DFT results

With DFT (r2SCAN), we obtain for a cubic NaB12(110) slab (Fm-3m) a specific surface energy of 1.62 J/m^2. Calculations on orthorhombic Rh3LaSiB (Cmcm) with DFT (r2SCAN) yield an enthalpy of formation of -0.86 eV atom⁻¹. Calculations on hexagonal BaHOCl (P63mc) (at the lattice parameters of BaHOBr) with SG4 yield a computed E_gap of 4.74 eV. Calculations on a neutral H interstitial (H(i)) in PbCl2-type CaF2 (cell size N_atoms = 24) with AK13 yield a total magnetic moment per cell of 1 μB and a maximum spin magnetic moment on a single atom of 0.435 μB. With DFT (r2SCAN), we obtain for ScPdZn4 (F-43m) an enthalpy of formation of -0.41 eV atom⁻¹. Calculations on orthorhombic Ti2CaO5 (Pmmn) with r2SCANh yield a computed E_gap of 4.52 eV. With DFT (r2SCAN), we obtain for hexagonal GaAgSc (P63/mmc) a m(Sc) of 0.10 μB. With DFT (r2SCAN), we obtain for monoclinic AlGaIrCa (C2/m) an elastic shear modulus of 38.6 GPa, an elastic modulus (E) of 96.2 GPa, a ν of 0.25, a density ρ of 6.94 g/cm^3, a hydrostatic bulk modulus of 60.1 GPa and a universal anisotropic index of 0.84. Calculations on tetragonal Ga4Pd3TiY2 (P-4m2) with DFT (r2SCAN) yield a CIE 1976 lightness of 82, an a* value of 2, a CIE 1976 b* coordinate of 12 and a chroma (C*ab) of 12. Calculations on LiTlMoO4 (Cm) with DFT (r2SCAN) yield an energy above the hull (EAH) of 1 meV per atom, a cohesive energy of 4.95 eV atom⁻¹, a density ρ of 4.92 g/cm^3 and a ΔEf with SOC of -1.975 eV atom⁻¹. Calculations on monoclinic PaBeRbSe4 (P21/m) with r2SCAN+rVV10 yield a main component Vzz of the EFG tensor at Rb of 2.57 ×10²¹ V/m², a Rb-site field-gradient asymmetry parameter of 0.62, an absolute value of eQV_zz/h at the rubidium nucleus of 8.29 MHz, a highest ν_NQR(Rb) of 4.40 MHz, a main component Vzz of the EFG tensor at Be of 0.101 ×10²¹ V/m² and a Be-site field-gradient asymmetry parameter of 0.86. Calculations on orthorhombic Pd2IrY5 (Pbam) with DFT (r2SCAN) yield an enthalpy of formation of -0.72 eV atom⁻¹.